Computed values

| Compound | Symmetry | Functional | Remark | Result |
|---|---|---|---|---|
| BiInSr2As | P21/m | r2SCAN+rVV10 | - | mean net atomic charge of Sr from Bader analysis 1.38 e; mean net atomic charge of In from Bader analysis -0.04 e; mean net atomic charge of Bi from Bader analysis -0.97 e; mean net atomic charge of As from Bader analysis -1.75 e |
| Co4NiS8 | F-43m | r²SCAN | The state that began with all its spins parallel has lost its moments, and lies 3.7 meV per spin above this order in r2SCAN, which is far less than parallel spins do in the model. So its spins don't follow the model, and none of these values can be relied on | Néel temperature 48 K; spin-wave bandwidth 54 meV |